Computed values

We ran HSE06 with spin–orbit coupling on electrons in the conduction band of Mg8 N6 Zn1 [#193] and found that its highest power factor over relaxation time (300 K) is 1.8 ×10¹⁰ W/(m K² s), its highest power factor over relaxation time (600 K) is 5.1 ×10¹⁰ W/(m K² s) and its highest power factor over relaxation time (900 K) is 9.1 ×10¹⁰ W/(m K² s). When a nanosheet of Br3 Sc1 [#148] (2 layers) is calculated with rVV10, the cleavage energy is 0.26 J/m². When monolayer MoTe2 on Bi(0001) is calculated with r²SCAN+rVV10 with HSE06 band edges (remark: this method failed a lab check: a barrier's change between two contacts, against spectra), the electron barrier is 0.321 eV and the hole barrier is 1.055 eV. When Ga8 Pt1 Zr2 [#123] is calculated with r2SCAN, the field gradient Vzz (Zr) is -1.75 ×10²¹ V/m², the field gradient's asymmetry (Zr) is 0.00, the quadrupole coupling size (Zr) is 7.44 MHz and the highest NQR line (Zr) is 2.23 MHz.